First-principles data

Calculations on the (010) surface of Ba2TiSe4 (P21/m) (ending in Se over Ba2TiSe2) with r2SCAN+rVV10 yield a calculated Eg,surf of 2.05 eV. With r2SCAN+rVV10, we obtain for Ag(AsF₆)₂(100) (P1̄, triclinic) (F-terminated, with 2 F beneath) a calculated Eg,surf of 1.13 eV. Calculations on the (001) surface of popovite (Cu₅O₂(AsO₄)₂) (Cu-terminated, with O beneath) with r2SCAN yield a calculated Eg,surf of 0.76 eV.